Simulation summary

Formula; Space group; Method; Result
tetragonal ZrOSe; #129; DFT-PBE; cell volume (Z = 2) 91.63 Å³
cubic TiV2Ir; #216; DFT (r2SCAN); volume of the conventional unit cell (Z = 4) 226.2 Å³